First-principles data

hybrid DFT (HSE06) run on MoTaTiO6 [P-31c] finished: calculated E_g (direct) = 2.43 eV
DFT (r2SCAN) run on Ga2CuRu [P4/mmm] finished: hyperbolic window width = 0.00 eV, mean interband ε″ (800–2500 nm) = 19